## AgPtF6 in P-1
r2SCAN meta-GGA results
volume of the conventional unit cell (Z = 2): 218.1 Å³